GaSb (Fm-3m) / PBEsol / density of states within about 0.2 eV of the Fermi energy: 0.552 states/eV per atom / mean Fermi speed: 11.70 10⁵ m/s / modulus of rigidity (Hill average): 20.98 GPa / Hill Young's modulus E_H: 56.86 GPa / C11: 139.9 GPa / C12: 28.15 GPa; vs lab value: GaSb (F-43m): shear modulus 34 GPa (polycrystal, 298 K); GaSb (zincblende, F-43m): Young's modulus 88 GPa (isotropic polycrystal average)
FeSi (P63/mmc, #194), initially wurtzite / WC / density of states within about 0.2 eV of the Fermi energy: 1.092 states/eV per atom / mean Fermi speed: 2.774 10⁵ m/s / DOS spin polarization near E_F: -50.29 % / maximum local spin moment: 1.363 μ_B